Computed values

## Pd2CaSiP [I4mm, tetragonal], +0.5% uniaxial strain along [100]
DFT-r2SCAN results
volume: 17 Å³/atom

## Lu4SiS3 [I4/mmm, tetragonal]
r2SCAN+rVV10 results
volume: 20 Å³/atom

## YBS3 [P21/c, monoclinic], mobile holes (h⁺)
r2SCAN+SOC results
Seebeck coefficient at 900 K (doping 1e+18 per cm³): 753 μV/K
Seebeck coefficient at 900 K (doping 1e+19 per cm³): 555 μV/K
Seebeck coefficient at 900 K (doping 1e+20 per cm³): 357 μV/K
Seebeck coefficient at 900 K (doping 1e+21 per cm³): 167 μV/K

## AcH2Br [P-3m1, trigonal]
r2SCAN+rVV10 results
nearest neighbours (Ac–H): 2.45 Å
nearest neighbours (H–Br): 3.13 Å